First-principles data

| formula | symmetry | theory | result |
|---|---|---|---|
| tetragonal silver fluoride (Ag<sub>3</sub>F<sub>4</sub>) | I-42d | HSE | computed least direct gap 1.67 eV |
| monoclinic sodium chromium chloride (Na<sub>2</sub>CrCl<sub>4</sub>) | P2<sub>1</sub>/c | r2SCAN+U | computed least direct gap 1.82 eV |
| Cu3Mg2SbO6 | R-3c | HSE | computed least direct gap 2.50 eV; computed band gap with spin-orbit coupling 2.50 eV; computed least direct gap with spin-orbit coupling 2.50 eV |
| rhombohedral thallium indium gallium bromide (Tl<sub>2</sub>InGaBr<sub>6</sub>) | R-3 | r2SCAN+rVV10 | computed least direct gap 2.00 eV; computed band gap with spin-orbit coupling 1.63 eV |